Calculated properties

With r2SCAN+rVV10, we obtain for a F4̄3m TiCoSb (110)/P4̄m2 AlInP₂ (100) [zincblende (110)] stack a work of separation (WoS) of 2.58 J m⁻², a shortest interatomic distance across the interface of 2.22 angstrom and an interface dipole potential of -0.24 eV.
With r2SCAN+rVV10, we obtain for an I4/mmm In (110)/P6₃/mmc Ti₂GaC (0001) stack, lattice match 2 a work of separation (WoS) of 3.04 J m⁻², a shortest interatomic distance across the interface of 2.82 angstrom and a CPD of -0.703 eV.
Calculations on Fm-3m KI(100) on F-43m BAs(110) with r2SCAN+rVV10 yield a work of separation (WoS) of 0.27 J m⁻², a shortest interatomic distance across the interface of 3.39 angstrom and an interface dipole potential of -0.41 eV.
Calculations on a Pna2₁ LiB₃O₅ (100)/F4̄3m InP (110) stack with r2SCAN+rVV10 yield a work of separation (WoS) of 0.500 J m⁻², a shortest interatomic distance across the interface of 2.15 angstrom and an interface dipole potential of -2.26 eV.
Calculations on a C2/c BiO₂ (111̄)/R3̄m AgInO₂ (011̄2) stack with r2SCAN+rVV10 yield a work of separation (WoS) of 1.02 J m⁻², a shortest interatomic distance across the interface of 2.15 angstrom and an interface dipole potential of 0.312 eV.
Calculations on an I4/mmm Gd₂BiO₂ (001)/F4̄3m ZnS (100) stack with r2SCAN+rVV10 (remark: this method failed a lab check: work of separation) yield a work of separation (WoS) of 2.62 J m⁻².
With r2SCAN+rVV10, we obtain for a Pnnm CaBr₂ (010)/F4̄3m ScPdSb (110) stack a work of separation (WoS) of 0.94 J m⁻², a shortest interatomic distance across the interface of 2.87 angstrom and an interface dipole potential of -0.03 eV.
With r2SCAN+rVV10, we obtain for a P6/mmm CoSn (0001)/P6₃/mmc BN (0001) stack (remark: this method failed a lab check: work of separation) a work of separation (WoS) of 0.41 J m⁻².